Simulation summary

1. LaMgY (Cmcm): DFT-r2SCAN energy above the convex hull 28 meV per atom, cohesive energy of the solid 3.31 eV per atom, density of states at the Fermi energy 0.92 per eV per atom, bare electronic specific heat coefficient γ 6.48 mJ/(mol K²), crystal density 4.43 g/cm³
2. Ag<sub>2</sub>Au<sub>9</sub>Sb (P4/mmm): DFT-r2SCAN energy above the convex hull 52 meV per atom, cohesive energy of the solid 3.25 eV per atom, density of states at the Fermi energy 0.28 per eV per atom, bare electronic specific heat coefficient γ 7.8 mJ/(mol K²), crystal density 16.12 g/cm³, ΔH<sub>f</sub> (incl. SOC) 0.012 eV per atom
3. Mn<sub>2</sub>Se<sub>3</sub>Ti (Pm): r2SCAN+rVV10 energy above the convex hull 154 meV per atom, cohesive energy of the solid 4.23 eV per atom, density of states at the Fermi energy 0.34 per eV per atom, bare electronic specific heat coefficient γ 4.74 mJ/(mol K²), crystal density 5.38 g/cm³
4. CuPt<sub>2</sub>Sc<sub>2</sub>Zn (Ibam): DFT-r2SCAN energy above the convex hull 56 meV per atom, cohesive energy of the solid 5.02 eV per atom, density of states at the Fermi energy 0.51 per eV per atom, bare electronic specific heat coefficient γ 7.14 mJ/(mol K²), crystal density 9.93 g/cm³, ΔH<sub>f</sub> (incl. SOC) -0.874 eV per atom
5. CrCu<sub>3</sub>Ni<sub>12</sub> (P4/mmm): DFT-r2SCAN energy above the convex hull 45 meV per atom, cohesive energy of the solid 4.39 eV per atom, density of states at the Fermi energy 0.86 per eV per atom, bare electronic specific heat coefficient γ 32.3 mJ/(mol K²), crystal density 9.13 g/cm³
6. AgAu<sub>2</sub>La (Pmmn): DFT-r2SCAN energy above the convex hull 31 meV per atom, cohesive energy of the solid 4.04 eV per atom, density of states at the Fermi energy 0.42 per eV per atom, bare electronic specific heat coefficient γ 4.00 mJ/(mol K²), crystal density 11.7 g/cm³, ΔH<sub>f</sub> (incl. SOC) -0.627 eV per atom
7. Mg3Rh2Ag3 (P-62m): DFT-r2SCAN energy above the convex hull 115 meV per atom, cohesive energy of the solid 3.29 eV per atom, density of states at the Fermi energy 0.32 per eV per atom, bare electronic specific heat coefficient γ 6.08 mJ/(mol K²), crystal density 7.41 g/cm³
8. IrNi<sub>2</sub>Sb<sub>6</sub> (P-31m): DFT-r2SCAN energy above the convex hull 69 meV per atom, cohesive energy of the solid 3.75 eV per atom, density of states at the Fermi energy 0.29 per eV per atom, bare electronic specific heat coefficient γ 6.12 mJ/(mol K²), crystal density 8.90 g/cm³, ΔH<sub>f</sub> (incl. SOC) -0.226 eV per atom
9. Al<sub>2</sub>BaMg<sub>5</sub> (Immm): DFT-r2SCAN energy above the convex hull 23 meV per atom, cohesive energy of the solid 2.33 eV per atom, density of states at the Fermi energy 0.39 per eV per atom, bare electronic specific heat coefficient γ 7.28 mJ/(mol K²), crystal density 2.47 g/cm³
10. Ca<sub>2</sub>GeSi (P2<sub>1</sub>/m): DFT-r2SCAN energy above the convex hull 6 meV per atom, cohesive energy of the solid 3.86 eV per atom, density of states at the Fermi energy 0.36 per eV per atom, bare electronic specific heat coefficient γ 3.40 mJ/(mol K²), crystal density 3.11 g/cm³
11. Ca<sub>2</sub>Ga<sub>4</sub>InPd<sub>3</sub> (P-4m2): DFT-r2SCAN energy above the convex hull 53 meV per atom, cohesive energy of the solid 3.68 eV per atom, density of states at the Fermi energy 0.46 per eV per atom, bare electronic specific heat coefficient γ 10.9 mJ/(mol K²), crystal density 6.69 g/cm³
12. Rh6Zn5Sb (Immm): DFT-r2SCAN energy above the convex hull 0.0 meV per atom, cohesive energy of the solid 4.05 eV per atom, density of states at the Fermi energy 0.30 per eV per atom, bare electronic specific heat coefficient γ 8.5 mJ/(mol K²), crystal density 10.66 g/cm³, ΔH<sub>f</sub> (incl. SOC) -0.502 eV per atom
13. BLa<sub>2</sub>Mg<sub>2</sub>Rh<sub>4</sub> (I4/mmm): DFT-r2SCAN energy above the convex hull 94 meV per atom, cohesive energy of the solid 4.93 eV per atom, density of states at the Fermi energy 0.50 per eV per atom, bare electronic specific heat coefficient γ 10.53 mJ/(mol K²), crystal density 7.68 g/cm³
14. Ga<sub>3</sub>MgNi<sub>4</sub>Y<sub>2</sub> (P-4m2): DFT-r2SCAN energy above the convex hull 50 meV per atom, cohesive energy of the solid 4.21 eV per atom, density of states at the Fermi energy 0.59 per eV per atom, bare electronic specific heat coefficient γ 13.9 mJ/(mol K²), crystal density 6.52 g/cm³
15. Ag4Au8Si (Pmm2): DFT-r2SCAN energy above the convex hull 51 meV per atom, cohesive energy of the solid 3.36 eV per atom, density of states at the Fermi energy 0.27 per eV per atom, bare electronic specific heat coefficient γ 8.3 mJ/(mol K²), crystal density 14.27 g/cm³, ΔH<sub>f</sub> (incl. SOC) -0.012 eV per atom
16. Ni<sub>2</sub>PTa (Pnma): DFT-r2SCAN energy above the convex hull 11 meV per atom, cohesive energy of the solid 5.81 eV per atom, density of states at the Fermi energy 0.19 per eV per atom, bare electronic specific heat coefficient γ 1.76 mJ/(mol K²), crystal density 11.21 g/cm³, ΔH<sub>f</sub> (incl. SOC) -0.640 eV per atom
17. CaHfIr<sub>2</sub>Ta (I-4m2): DFT-r2SCAN energy above the convex hull 10 meV per atom, cohesive energy of the solid 6.85 eV per atom, density of states at the Fermi energy 0.56 per eV per atom, bare electronic specific heat coefficient γ 6.65 mJ/(mol K²), crystal density 12.29 g/cm³, ΔH<sub>f</sub> (incl. SOC) -0.728 eV per atom
18. NbFeNiAl (F-43m): DFT-r2SCAN energy above the convex hull 39 meV per atom, cohesive energy of the solid 5.17 eV per atom, density of states at the Fermi energy 0.18 per eV per atom, bare electronic specific heat coefficient γ 1.72 mJ/(mol K²), crystal density 7.35 g/cm³
19. BiS<sub>8</sub>Ti<sub>4</sub> (F-43m): DFT-r2SCAN energy above the convex hull 95 meV per atom, cohesive energy of the solid 4.72 eV per atom, density of states at the Fermi energy 0.50 per eV per atom, bare electronic specific heat coefficient γ 15.2 mJ/(mol K²), crystal density 3.89 g/cm³, ΔH<sub>f</sub> (incl. SOC) -1.268 eV per atom
20. Fe3Pt (Immm): DFT-r2SCAN energy above the convex hull 31 meV per atom, cohesive energy of the solid 5.09 eV per atom, density of states at the Fermi energy 0.66 per eV per atom, bare electronic specific heat coefficient γ 6.24 mJ/(mol K²), crystal density 11.66 g/cm³, ΔH<sub>f</sub> (incl. SOC) -0.173 eV per atom
21. GeNi<sub>4</sub>Sn<sub>3</sub>Sr<sub>2</sub> (P-4m2): DFT-r2SCAN energy above the convex hull 73 meV per atom, cohesive energy of the solid 3.98 eV per atom, density of states at the Fermi energy 0.56 per eV per atom, bare electronic specific heat coefficient γ 13.2 mJ/(mol K²), crystal density 6.98 g/cm³, ΔH<sub>f</sub> (incl. SOC) -0.394 eV per atom
22. Cu<sub>3</sub>Sr<sub>2</sub>Zn<sub>2</sub> (C2/m): DFT-r2SCAN energy above the convex hull 71 meV per atom, cohesive energy of the solid 2.70 eV per atom, density of states at the Fermi energy 0.50 per eV per atom, bare electronic specific heat coefficient γ 8.26 mJ/(mol K²), crystal density 5.67 g/cm³
23. GaLaNi<sub>2</sub>Sb (P4/nmm): DFT-r2SCAN energy above the convex hull 100 meV per atom, cohesive energy of the solid 4.44 eV per atom, density of states at the Fermi energy 0.54 per eV per atom, bare electronic specific heat coefficient γ 6.30 mJ/(mol K²), crystal density 7.95 g/cm³, ΔH<sub>f</sub> (incl. SOC) -0.712 eV per atom
24. Ca<sub>3</sub>Co<sub>4</sub>Ge<sub>4</sub> (I-43m): DFT-r2SCAN energy above the convex hull 19 meV per atom, cohesive energy of the solid 4.13 eV per atom, density of states at the Fermi energy 0.52 per eV per atom, bare electronic specific heat coefficient γ 13.5 mJ/(mol K²), crystal density 5.58 g/cm³